Computed values

Within r²SCAN+D3(BJ), C3H6N10Te3 (P1) (at 2 GPa) is found to have a theoretical band gap of 0.00 eV.

the TaNi₃/GaSb(110) interface was studied in r²SCAN with HSE06 band edges (remark: this method failed its lab check), where its electron barrier equals 0.26 eV and its hole barrier equals 0.28 eV.

ordered Ba₀.₅Sr₁.₅Si (Pmc2₁, #26) was studied in r2SCAN meta-GGA, where its electron mass (along a) equals 0.11 m_e, its electron mass (along c) equals 0.45 m_e and its electron mass (along b) equals 0.58 m_e.

BeAg2I4 (I-42m) was studied in GFN1-xTB (tight binding), where its hole mass (harmonic mean over directions) equals 0.831 m_e, its shear modulus (Hill average) equals 6.74 GPa, its Young's modulus (Hill average) equals 17.71 GPa, its elastic constant C11 equals 18.95 GPa, its elastic constant C12 equals 11.37 GPa and its elastic constant C13 equals 14.81 GPa.

CuFe₂(P₂O₇)₂ (P2₁/c, #14) was studied in r²SCAN+U, where its field gradient Vzz (Cu) equals -9.42 ×10²¹ V/m², its field gradient's asymmetry (Cu) equals 0.08, its quadrupole coupling size (Cu) equals 50.1 MHz, its highest NQR line (Cu) equals 25.1 MHz, its field gradient Vzz (Fe) equals 2.39 ×10²¹ V/m² and its field gradient's asymmetry (Fe) equals 0.66.

TiV₃Sb₂(PO₄)₆ (P1, #1) was studied in r²SCAN+U, where its log moment slope with log volume equals 0.05 and its hydrostatic bulk modulus equals 76.0 GPa.

Within r²SCAN+rVV10, K₄CdAs₂ (R3̄m, #166) is found to have a rms displacement at 298 K (K, c) of 0.207 Å, a rms displacement at 298 K (K, perpendicular to c) of 0.167 Å, a rms displacement at 298 K (Cd, c) of 0.135 Å, a rms displacement at 298 K (Cd, perpendicular to c) of 0.160 Å, a rms displacement at 298 K (As, c) of 0.135 Å and a rms displacement at 298 K (As, perpendicular to c) of 0.157 Å.

Within r²SCAN+rVV10, C12H14CoN4O6 (P-1) is found to have a mean Bader basin volume (Co) of 9.2 Å³, a mean Bader basin volume (C) of 8.4 Å³, a mean Bader basin volume (O) of 16.2 Å³, a mean Bader basin volume (N) of 14.2 Å³ and a mean Bader basin volume (H) of 5.0 Å³.

Within SevenNet-l3i5+D3(BJ) (machine-learned potential), ordered Cd₀.₆Hg₀.₄S (R3m, #160) ([0001] axis strained uniaxially by -1%) is found to have a lowest optical phonon at the zone centre (negative if imaginary) of 18.72 cm⁻¹.

Within r²SCANh, Bi₁₅ScZr₈O₄₀ (P1, #1) is found to have a theoretical band gap of 3.17 eV.

CsCl-type RhIn (Pm-3m) was studied in r2SCAN meta-GGA, where its density equals 10.97 g/cm³, its energy above competing phases equals -45 meV/atom and its states at Fermi level equals 0.65 per eV per atom.

Within DFT (PBEsol), ordered Mg₀.₇₅Zn₀.₂₅Se₀.₅Te₀.₅ (R3m, #160) is found to have an elastic constant C13 of 29.20 GPa, an elastic constant C33 of 74.28 GPa, an elastic constant C44 of 13.53 GPa, a Poisson's ratio (Hill average) of 0.339, a longitudinal speed of sound in a polycrystal of 4.034 km/s and a transverse speed of sound in a polycrystal of 1.990 km/s.

NaPuF₄ (P4/mmm, #123) was studied in r2SCAN meta-GGA, where its electron effective mass equals 15.00 electron masses.

Within SCAN, YHfAg₄ (Cmmm, #65) is found to have a theoretical band gap of 0.00 eV.

ordered MgIn₀.₅Ga₁.₅ (C2/c, #15) was studied in r2SCAN meta-GGA, where its unscreened plasma energy of free electrons equals 7.23 eV, its least unscreened plasma energy over polarisations equals 6.90 eV, its lowest plasmon equals 12.73 eV, its plasmonic quality −ε1/ε2 at 633 nm equals 1.9, its sunlight absorbed by an opaque piece equals 12 % and its daylight through a 10 nm film equals 12 %.

CaCu₂Ga₅ (Immm, #71) was studied in r2SCAN meta-GGA, where its plasma frequency equals 5.66 eV, its rms Fermi velocity equals 9.19 ×10⁵ m/s, its resistivity times mean free path equals 14.7 ×10⁻¹⁶ Ω m², its lowest plasma frequency equals 4.89 eV, its highest plasma frequency equals 6.66 eV and its resistivity times mean free path along best axis equals 10.9 ×10⁻¹⁶ Ω m².

Within PET-MAD-S 1.6 (machine-learned potential), V₄SnB₂Se (P6̄m2, #187) is found to have a bulk modulus of 144 GPa.

C12H20O5 (C2) was studied in HSE06 hybrid DFT, where its theoretical least direct gap equals 5.84 eV and its theoretical band gap with spin-orbit coupling equals 5.82 eV.

Within r²SCAN+rVV10, Fd-3m Si(110) on I-42d CuAlSe2(110) is found to have a work of separation of 1.90 J/m², a shortest distance across of 2.24 Å and an interface dipole of 0.32 eV.

Within r²SCAN+rVV10, Ba₂Sr₃Sb₄ (P2₁/c, #14) is found to have an electron density of states mass of 3.6 m_e, an effective density of conduction states at 300 K of 1.7e+20 per cm³, a distance to the next conduction band of 0.00 eV, a hole mass of 0.99 m_e, a hole density of states mass of 1.5 m_e and an effective density of valence states at 300 K of 4.7e+19 per cm³.

KCrSe2 (R-3m) (at 300 K) was studied in r2SCAN meta-GGA, where its lattice thermal conductivity within one 100 nm grain (a) equals 6.3 W/(m K), its lattice thermal conductivity within one 100 nm grain (b) equals 6.3 W/(m K) and its lattice thermal conductivity within one 100 nm grain (c) equals 3.3 W/(m K).

K on Ba's site in BaLaAuTeSe2 (Cmcm) was studied in r²SCAN+rVV10 with HSE06 band edges, where its transition level above valence band (0/-1) equals 0.03 eV and its transition level below conduction band (0/-1) equals 1.74 eV.

Within PET-OMat-S (machine-learned potential), Ba3SrTa2O9 (P-3m1) is found to have a lowest optical phonon at the zone centre (negative if imaginary) of -82.22 cm⁻¹.

LaAgSi (Immm, #71) was studied in r2SCAN meta-GGA, where its permittivity at 633 nm (ε1) equals 4.9 and its permittivity at 633 nm (ε2) equals 15.

Within r2SCAN meta-GGA, Ti₃Au (P4/mmm, #123) (+2% (001) biaxial strain, out-of-plane dimension fixed) is found to have a mean distance to the nearest neighbour of 2.884 Å, a shortest distance from Au to its first shell of neighbours of 2.882 Å and a longest distance from Au to its first shell of neighbours of 3.020 Å.

Within WC, CdZn3Se3Te (P3m1) is found to have a lowest optical phonon at the zone centre (negative if imaginary) of 14.18 cm⁻¹.

An isolated As impurity in B20 MnSi was studied in r2SCAN meta-GGA (remark: it replaces Si; with a chemical potential of -0.14 eV for the replaced atom), where its heat of solution from its element equals 0.62 eV.

BaCaMgBi₂ (Cmc2₁, #36) (at T = 300 K) was studied in r²SCAN+rVV10, where its lattice thermal conductivity within one 100 nm grain (a) equals 1.8 W/(m K), its lattice thermal conductivity within one 100 nm grain (b) equals 1.2 W/(m K) and its lattice thermal conductivity within one 100 nm grain (c) equals 1.1 W/(m K).

Within r²SCAN shifted to the HSE06 gap, BaSrLaNbO₆ (P222, #16) is found to have a refractive index at 589 nm (along a) of 2.09, a refractive index at 589 nm (along b) of 2.09 and a refractive index at 589 nm (along c) of 2.08.

Within PBEsol with spin–orbit coupling, CrB-type ThRh is found to have a highest phonon energy of 20 meV.

Within r²SCAN with HSE06's shift, amorphous SiCNH (atomic ratio Si:C:N:H = 36:20:23:21, 2.176 g/cc) (remark: a learned potential made the glass; this method failed a lab check: refractive index) is found to have a refractive index at 633 nm of 2.104.

Within r2SCAN meta-GGA, Zr₂NbB₆ (P6/mmm, #191) is found to have a colour CIELAB (L*) of 74, a colour CIELAB (a*) of 1, a colour CIELAB (b*) of -1 and a colour CIELAB (C*) of 1.